Computed values

Hf2Zn3Ga3 [Pmmm] by r2SCAN meta-GGA => compression modulus 118 GPa